Calculations on Ag2SiO3 (P212121) with r2SCAN yield an electrons' distance to the next band at their edge of 1.80 eV, a holes' least distance to the next band, among the states near their edge of 0.00 eV, a hole mass in the lightest direction of 1.67 mₑ, a hole mass in the heaviest direction of 4.09 mₑ, a distance from the holes' edge to the other spin's of 0.00 eV and a holes' distance to the next band at their edge of 0.22 eV.